CaNi2O4 (No. 74) by r2SCAN+U -> atomic volume 11.2 A^3/atom